When ZrHf4Te2S8 (P3m1) is calculated with DFT (r2SCAN), the crystallographic density Dx is 5.77 g/cc, the atomization energy per atom is 5.58 eV atom⁻¹ and the Fermi-level density of states is 0.151 per eV per atom.

When Bi2Pb2BaSb2 (R-3m) is calculated with r2SCAN+rVV10, the crystallographic density Dx is 7.97 g/cc, the signed distance to the hull of all other phases (positive above) is 3 meV per atom, the atomization energy per atom is 3.15 eV atom⁻¹ and the Fermi-level density of states is 0.03 per eV per atom.

When Sn3Na2Br8 (P-4m2) is calculated with r2SCAN+rVV10, the crystallographic density Dx is 4.14 g/cc, the signed distance to the hull of all other phases (positive above) is 60 meV per atom and the atomization energy per atom is 2.96 eV atom⁻¹.

We ran DFT (r2SCAN) on CeNiGa (P-62m) and found that its crystallographic density Dx is 8.29 g/cc, its signed distance to the hull of all other phases (positive above) is -44 meV per atom, its atomization energy per atom is 4.42 eV atom⁻¹ and its Fermi-level density of states is 0.64 per eV per atom.

We ran r2SCAN+rVV10 on YbSrSi2P4 (C2) and found that its crystallographic density Dx is 4.20 g/cc and its atomization energy per atom is 4.30 eV atom⁻¹.

When ordered AlP0.5As0.5 (I-42d) is calculated with DFT (PBEsol), the crystallographic density Dx is 3.066 g/cc, the nearest-neighbor distance averaged over all atoms is 2.395 Å, the cell length a is 5.575 Å, the c-axis lattice parameter is 11.14 Å and the Al-site bond length averaged over the 4 nearest neighbours is 2.414 Å.

When RbTaO3 (R-3) is calculated with r2SCAN+rVV10, the crystallographic density Dx is 6.50 g/cc, the signed distance to the hull of all other phases (positive above) is 11 meV per atom and the atomization energy per atom is 6.40 eV atom⁻¹.

We ran DFT (r2SCAN) on HfZrSb2 (P21) and found that its crystallographic density Dx is 9.49 g/cc, its signed distance to the hull of all other phases (positive above) is 11 meV per atom, its atomization energy per atom is 4.99 eV atom⁻¹ and its Fermi-level density of states is 0.41 per eV per atom.

When MoNa3Cl6 (P-31c) is calculated with r2SCAN+U, the crystallographic density Dx is 2.50 g/cc and the signed distance to the hull of all other phases (positive above) is -11 meV per atom.

We ran DFT (r2SCAN) on BeNb2Ge2 (P4/mbm) and found that its crystallographic density Dx is 7.27 g/cc, its signed distance to the hull of all other phases (positive above) is 294 meV per atom, its atomization energy per atom is 4.99 eV atom⁻¹ and its Fermi-level density of states is 0.41 per eV per atom.

When BeHgS2 (I-42d) is calculated with DFT (r2SCAN), the crystallographic density Dx is 5.91 g/cc, the signed distance to the hull of all other phases (positive above) is 45 meV per atom and the atomization energy per atom is 3.23 eV atom⁻¹.

When HfRb4O4 (P-421c) is calculated with DFT (r2SCAN), the crystallographic density Dx is 4.86 g/cc, the signed distance to the hull of all other phases (positive above) is 34 meV per atom and the atomization energy per atom is 4.49 eV atom⁻¹.

When Pb2Na3Cl7 (Cm) is calculated with r2SCAN+rVV10, the crystallographic density Dx is 4.11 g/cc and the atomization energy per atom is 3.36 eV atom⁻¹.

We ran DFT (r2SCAN) on TcP4 (P-1) and found that its crystallographic density Dx is 4.62 g/cc, its signed distance to the hull of all other phases (positive above) is 7 meV per atom and its atomization energy per atom is 4.45 eV atom⁻¹. Experiment gives TcP4 (r (orthorhombic), Pbca) a density of 4.75 g/cm³ (298 K, X-ray density).

We ran DFT (r2SCAN) on InRh2Li (Fm-3m) and found that its crystallographic density Dx is 9.22 g/cc, its atomization energy per atom is 4.06 eV atom⁻¹ and its Fermi-level density of states is 0.506 per eV per atom.

We ran DFT (r2SCAN) on WMgO4 (Cmcm) and found that its crystallographic density Dx is 5.70 g/cc, its signed distance to the hull of all other phases (positive above) is 58 meV per atom and its atomization energy per atom is 6.10 eV atom⁻¹. When WMgO4 (P2/c) is measured, the density is 6.89 g/cm³.